When monolayer PtSeTe stacked on monolayer ZrNBr is calculated with r2SCAN+rVV10 with HSE06 band edges, the conduction band offset of PtSeTe with respect to ZrNBr is 0.758 eV.

When monolayer ZrNBr stacked on monolayer SnS is calculated with r2SCAN+rVV10 with HSE06 band edges, the conduction band offset of ZrNBr with respect to SnS is -1.49 eV.

We ran r2SCAN+rVV10 with HSE06 band edges on monolayer PbFI stacked on monolayer In2Se3-tet and found that its conduction band offset of PbFI with respect to In₂Se₃-tet is -0.182 eV.

When monolayer In2Se3-tet stacked on monolayer GaS is calculated with r2SCAN+rVV10 with HSE06 band edges, the conduction band offset of In₂Se₃-tet with respect to GaS is -0.460 eV.

When monolayer WSe₂ stacked on monolayer Mo₀.₅W₀.₅Te₂ is calculated with r2SCAN+rVV10 with HSE06 band edges, the conduction band offset of WSe₂ with respect to Mo₀.₅W₀.₅Te₂ is 0.152 eV.

When MgAl2S4 on MoSe2 is calculated with r2SCAN+rVV10 with HSE06 band edges, the conduction band offset of MgAl₂S₄ with respect to MoSe₂ is 0.891 eV.

When monolayer PtTeSe stacked on monolayer HfS₂ is calculated with r2SCAN+rVV10 with HSE06 band edges, the conduction band offset of PtTeSe with respect to HfS₂ is 0.317 eV.

When monolayer SnSe₂ stacked on monolayer HfNBr is calculated with r2SCAN+rVV10 with HSE06 band edges, the conduction band offset of SnSe₂ with respect to HfNBr is -1.036 eV.